Calculated properties

crystal  symmetry  functional  remark  second-order nonlinear coefficient d31 [pm/V]  second-order nonlinear coefficient d32 [pm/V]  second-order nonlinear coefficient d33 [pm/V]
indium sulfide (In2S3)  Imm2  r2SCAN meta-GGA  signs depend on the cell's orientation  -25.8  20.6  -10.7